First-principles data

BaNiF5 in Immm
functional: r2SCAN+U
mean Bader basin volume V_Bader of Ba: 22.6 Å3
mean Bader basin volume V_Bader of Ni: 7.2 Å3
mean Bader basin volume V_Bader of F: 12.8 Å3

tetragonal Ca2Ga3Al4Ge in P-4m2, No. 115
functional: r2SCAN
mean Bader basin volume V_Bader of Ca: 15.0 Å3
mean Bader basin volume V_Bader of Ga: 30.9 Å3
mean Bader basin volume V_Bader of Al: 12.9 Å3
mean Bader basin volume V_Bader of Ge: 29.1 Å3

tetragonal Ti2NiPdCu2Ga2 in P-4m2, No. 115
functional: r2SCAN
mean Bader basin volume V_Bader of Ti: 9.8 Å3
mean Bader basin volume V_Bader of Ni: 14.5 Å3
mean Bader basin volume V_Bader of Pd: 18.5 Å3
mean Bader basin volume V_Bader of Cu: 13.5 Å3
mean Bader basin volume V_Bader of Ga: 14.0 Å3

hexagonal SrFe3Ge2 in P63/mmc, No. 194
functional: r2SCAN
mean Bader basin volume V_Bader of Sr: 19.8 Å3
mean Bader basin volume V_Bader of Fe: 13.8 Å3
mean Bader basin volume V_Bader of Ge: 22.5 Å3

cubic Er5Mg24 in I-43m, No. 217
functional: r2SCAN
mean Bader basin volume V_Bader of Er: 25.2 Å3
mean Bader basin volume V_Bader of Mg: 20.3 Å3

triclinic K2Cd(SeO4)2·2H2O in P-1, No. 2
functional: r2SCAN
mean Bader basin volume V_Bader of K: 19.6 Å3
mean Bader basin volume V_Bader of Cd: 14.6 Å3
mean Bader basin volume V_Bader of H: 1.7 Å3
mean Bader basin volume V_Bader of Se: 8.5 Å3
mean Bader basin volume V_Bader of O: 17.1 Å3

tetragonal Li3Pd4Ge in I4/mmm, No. 139
functional: r2SCAN
mean Bader basin volume V_Bader of Li: 3.0 Å3
mean Bader basin volume V_Bader of Pd: 20.6 Å3
mean Bader basin volume V_Bader of Ge: 13.9 Å3

trigonal Y2MgPd3 in P-3m1, No. 164
functional: r2SCAN
mean Bader basin volume V_Bader of Y: 14.9 Å3
mean Bader basin volume V_Bader of Mg: 6.6 Å3
mean Bader basin volume V_Bader of Pd: 27.5 Å3